Calculated properties

compound  space group  functional  remark  total magnetic moment [μB per formula unit]
RbFeBeAs2  Cmme  r2SCAN+rVV10  -  0.00
CrNdO4  I41/amd  DFT (r2SCAN)  4f moments left out  0.00
Bi2VNiO8  Imm2  PBE+U  -  0.00
C10H14MnN8O2  P-1  r2SCAN+rVV10  -  0.00
Sr3MnSb2O9  P63/mmc  PBE+U  another spin order may be lower  5.00
TaCdS2  P63/mmc  r2SCAN+rVV10  -  0.00
NbNiAs2  Pnma  DFT (PBE)  -  0.00
RbCO2N6  P-1  r2SCAN+rVV10  -  0.00
AgHf2O6B  P321  DFT (r2SCAN)  -  0.00
Fe4SrO7  P312  DFT (r2SCAN)  -  0.00
B2 FeCo  Pm-3m  PBEsol+SOC  -  4.43
Pt2CoNi3  Pm  hybrid DFT (HSE06)  -  5.69
NiTiSrAs2  C2  DFT (r2SCAN)  -  0.28
Be4Mg3Te7  P3m1  DFT (r2SCAN)  -  0.00
Pd2MgYAs2  P63/mmc  DFT (r2SCAN)  -  0.00
SnNi3O5  P21/c  r2SCAN+U+rVV10  -  0.00
AgHg2PdF8  P2/m  DFT (r2SCAN)  -  0.00
AlCuZr  Imma  DFT (PBEsol)  -  0.60
PdNiTe  Pnma  DFT (PBEsol)  -  0.00
Ga2Co2ScLi  Cmc21  DFT (PBEsol)  the magnetic order is undecided  1.33
CdAuNa4  I422  DFT (PBEsol)  -  0.00
YLa5Ge4  I-4  DFT (r2SCAN)  -  0.00
ThV2Si2C  P4/mmm  DFT (r2SCAN)  -  0.00
CsICl2  R-3m  HSE06+D3  -  0.00